First-principles data

formula & space group & functional & remark & result \\
\hline
InSbS4 & P2/m & MACE-MPA-0+D3(BJ) (machine-learned potential) & doubtful: it relaxed to a cell whose proportions differ from the given one's by over 8% & volume of the unit cell 130.4 Å³; number of formula units Z 1; volume per atom 21.73 Å³ \\
Fe(OH)2F & Cc & DFT-r2SCAN & - & volume of the unit cell (Z = 4) 200.2 Å³ \\
nickel platinum phosphide NiPtP4 & P21/c, #14 & r2SCAN+rVV10 & - & volume of the unit cell (12 atoms) 174.1 Å³; volume per atom 14.51 Å³ \\
AlSiO3 & P-31m, #162 & PBE0 & - & volume of the unit cell 107.3 Å³; number of formula units Z 2 \\